Simulation summary

formula & symmetry & method & result \\
\hline
Zr-Mo compound ZrMo & Pm-3m, No. 221 & a learned potential, harmonic, on a structure that the potential relaxed and DFT didn't & ω_upper/ω_lower of the lowest phonon gap (MLIP, 1 if none) 1; MLIP zero-point energy E_ZPE 25.3 meV/atom; MLIP vibrational entropy S_vib at 298 K 75.6 J/(mol K) \\
xenotime-type EuAsO4 & - & PET-OMat, harmonic (on a structure that the potential relaxed and DFT didn't) & ω_upper/ω_lower of the lowest phonon gap (MLIP, 1 if none) 1.67; MLIP zero-point energy E_ZPE 62.5 meV/atom; MLIP vibrational entropy S_vib at 298 K 138.0 J/(mol K); MLIP harmonic CV(298 K) 117.0 J/(mol K) \\
KLiAl2B2O7 & P312, No. 149 & a learned potential, harmonic, on a structure that the potential relaxed and DFT didn't & ω_upper/ω_lower of the lowest phonon gap (MLIP, 1 if none) 1.03; MLIP zero-point energy E_ZPE 98.1 meV/atom; MLIP vibrational entropy S_vib at 298 K 200 J/(mol K) \\
Cu2MnO4 (copper manganese oxide) & Imma, No. 74 & PET-OMat, harmonic, on a structure that the potential relaxed and DFT didn't & ω_upper/ω_lower of the lowest phonon gap (MLIP, 1 if none) 1; MLIP zero-point energy E_ZPE 58.4 meV/atom; MLIP vibrational entropy S_vib at 298 K 144.2 J/(mol K) \\
PtThO (platinum thorium oxide) & P4/nmm, No. 129 & PET-MAD, harmonic (on a structure that the potential relaxed and DFT didn't) & ω_upper/ω_lower of the lowest phonon gap (MLIP, 1 if none) 1.66; MLIP zero-point energy E_ZPE 33.0 meV/atom; MLIP vibrational entropy S_vib at 298 K 120.9 J/(mol K); MLIP harmonic CV(298 K) 68.1 J/(mol K) \\
Ca2La2Cu4O9 (calcium lanthanum copper oxide) & C2/m, No. 12 & a learned potential, harmonic, on a structure that the potential relaxed and DFT didn't & ω_upper/ω_lower of the lowest phonon gap (MLIP, 1 if none) 1; MLIP zero-point energy E_ZPE 55.5 meV/atom; MLIP vibrational entropy S_vib at 298 K 371 J/(mol K) \\
HgPtO2 & C2/m & PET-MAD, harmonic (on a structure that the potential relaxed and DFT didn't) & ω_upper/ω_lower of the lowest phonon gap (MLIP, 1 if none) 1.2; MLIP zero-point energy E_ZPE 54.8 meV/atom; MLIP vibrational entropy S_vib at 298 K 112.4 J/(mol K); MLIP harmonic CV(298 K) 80.4 J/(mol K) \\
CaTiN2 & Pmmn & a learned potential, harmonic, on a structure that the potential relaxed and DFT didn't & ω_upper/ω_lower of the lowest phonon gap (MLIP, 1 if none) 1; MLIP zero-point energy E_ZPE 70.2 meV/atom; MLIP vibrational entropy S_vib at 298 K 71.6 J/(mol K) \\